Computed values

Compound, Space group, measured, Theory, Result
BaPd2BiAs, P21/m, -, DFT (r2SCAN), energy above hull (E_hull) 8 meV per atom; energy of cohesion 3.85 eV atom⁻¹; DOS(EF) 0.50 per eV per atom; band value of the electronic specific heat coefficient 5.95 mJ/(mol K²); volumetric mass density 8.80 g/cc; formation enthalpy with spin-orbit coupling -0.747 eV atom⁻¹
columbite-type SnO2, -, SnO2 (P42/mnm): standard entropy 11.6 cal/(mol K) (298 K), DFT (r2SCAN), S_vib at 50 K 2.4 J/(mol K); S_vib at 100 K 10.8 J/(mol K); S_vib at 200 K 32.4 J/(mol K); S_vib at 298 K 51.9 J/(mol K); S_vib at 600 K 95.7 J/(mol K); S_vib at 1000 K 132.0 J/(mol K)